Q: What does r2SCAN give for Tl2MgO4 in Imma, No. 74?
A: The magnetic moment is 0.00 μB per formula unit.

Q: What does r2SCAN give for TiNbN2 in P4/mmm, No. 123?
A: The magnetic moment is 0.00 μB per formula unit.